Calculated properties

At the r2SCAN+rVV10 level, ThSiO4 (space group I41/a) shows a conventional cell volume (Z = 4) of 287.0 Å³ and a volume per atom of 11.96 Å³.
At the LDA level, tetragonal YOCl (space group P4/nmm) shows a conventional cell volume (6 atoms) of 94.86 Å³.
At the SCAN level, CoSi2Al6 (space group P-62m) shows a conventional cell volume (Z = 1) of 135.0 Å³.
According to vdW-DF3-opt2, ordered Cs0.5K0.5HBr2 (space group I422, no. 97) has a conventional cell volume of 487.1 Å³ and a number of atoms in the cell of 16.
At the SCAN level, Bi4GeTe7 (space group P-3m1, no. 164) shows a conventional cell volume of 403.3 Å³, a number of formula units Z of 1 and a volume per atom of 33.61 Å³.
According to HSE, Y2MnCo2 (space group Immm, no. 71) (remark: doubtful) has a conventional cell volume (Z = 2) of 211.9 Å³.
According to PET-OMat-S (machine-learned potential), TiNb3Co7Ag (space group R3m, no. 160) has a conventional cell volume (hexagonal axes) of 478.2 Å³ and a number of formula units Z of 3.
At the vdW-DF3-opt2 level, NbW (space group P4/mmm) shows a conventional cell volume (Z = 4) of 133.5 Å³.
According to SevenNet-l3i5 (machine-learned potential), MnRhP (space group P-62m, no. 189) has a conventional cell volume of 114.4 Å³ and a number of formula units Z of 3.
At the MACE-MPA-0 (machine-learned potential) level, Ga4As3P (space group P-43m, no. 215) shows a conventional cell volume of 183.1 Å³ and a number of formula units Z of 1.
At the HSE level, YFeAl2 (space group Cmcm, no. 63) shows a conventional cell volume of 301.1 Å³ and a number of formula units Z of 4.
According to vdW-DF-cx, In3BP4 (space group R3m, no. 160) has a conventional cell volume (hexagonal axes, Z = 3) of 541.9 Å³ and a volume per atom of 22.58 Å³.
At the MACE-MPA-0 (machine-learned potential) level, Hf3ZrSi2Te2 (space group P3m1, no. 156) shows a conventional cell volume of 173.0 Å³ and a number of formula units Z of 1.
According to rev-vdW-DF2, Ga2PAs (space group Pmn2_1, no. 31) has a conventional cell volume of 177.9 Å³, a number of formula units Z of 2 and a volume per atom of 22.23 Å³.
According to r²SCAN, Na2Au (space group I4/mcm, no. 140) has a conventional cell volume of 299.2 Å³, a number of atoms in the cell of 12 and a volume per atom of 24.93 Å³.
At the MACE-MPA-0 (machine-learned potential) level, PdAuAg2 (space group P-3m1, no. 164) shows a conventional cell volume of 83.70 Å³ and a number of atoms in the cell of 4.
According to r2SCAN+D4, As4OS5 (space group Cm, no. 8) has a conventional cell volume of 507.0 Å³ and a number of atoms in the cell of 20.
At the PET-MAD-S 1.6 (machine-learned potential) level, ordered In0.4Al0.6As0.2P0.8 (space group R3m, no. 160) shows a conventional cell volume (hexagonal axes, 30 atoms) of 690.0 Å³ and a volume per atom of 23.00 Å³.
At the GGA-PBEsol level, ordered Ba0.5Sr0.5Al0.5Ga1.5O4 (space group P3, no. 143) shows a conventional cell volume (14 atoms) of 198.9 Å³ and a volume per atom of 14.21 Å³.
According to r²SCAN, Au2O3 (space group Fdd2, no. 43) has a conventional cell volume (Z = 8) of 531.2 Å³.
According to LDA, KCuF6 (space group R-3, no. 148) has a conventional cell volume (hexagonal axes) of 274.7 Å³, a number of atoms in the cell of 24 and a volume per atom of 11.44 Å³.
According to GGA-PBE, In2GaSb3 (space group I-4m2, no. 119) has a conventional cell volume (Z = 2) of 411.7 Å³.
At the CHGNet 0.3.0 (machine-learned potential) level, ordered In0.5Ga0.5N (space group R3m, no. 160) shows a conventional cell volume (hexagonal axes) of 166.0 Å³, a number of atoms in the cell of 12 and a volume per atom of 13.84 Å³.
At the r2SCAN+rVV10 level, LiHgPO4 (space group P-42_1m, no. 113) shows a conventional cell volume of 168.8 Å³ and a number of formula units Z of 2.
According to r²SCAN, Rb3LaF6 (space group P-3m1) has a conventional cell volume (Z = 1) of 205.5 Å³.
At the r²SCAN level, BaPd3Ag2 (space group P6/mmm) shows a conventional cell volume of 122.7 Å³, a number of atoms in the cell of 6 and a volume per atom of 20.45 Å³.
According to PET-OMat-S (machine-learned potential), V4W (space group R-3m) has a conventional cell volume (hexagonal axes) of 209.7 Å³ and a number of formula units Z of 3.
According to rev-vdW-DF2, AgGaP2Se6 (space group P-31c, no. 163) has a conventional cell volume (Z = 2) of 472.4 Å³ and a volume per atom of 23.62 Å³.
At the r2SCAN+rVV10+SOC level, Zn4TeSe3 (space group I4mm) shows a conventional cell volume of 381.0 Å³ and a number of formula units Z of 2.
According to MACE-MPA-0 (machine-learned potential), BaSrHgBi2 (space group Ima2, no. 46) has a conventional cell volume (20 atoms) of 781.4 Å³.
According to r²SCAN, CuPS3 (space group P4_2/mnm, no. 136) has a conventional cell volume of 523.8 Å³ and a number of atoms in the cell of 20.
At the HSE level, Rh2NiAl4 (space group R-3m, no. 166) shows a conventional cell volume (hexagonal axes) of 295.4 Å³ and a number of atoms in the cell of 21.